Formula & Symmetry & Functional & Remark & Result \\
\hline
Ca(NH3)2Br2 & No. 12 & r2SCAN+rVV10 & - & effective mass of holes in a direction inclined at 30° to [101] 1.4 mₑ; mh* (∥ b) 2.9 mₑ; effective mass of holes in a direction inclined at 11° to [10−1] 3.8 mₑ \\
Tm2YbSe4 & No. 62 & HSE06 hybrid DFT & 4f levels left out & calculated direct gap Eg^dir 1.04 eV \\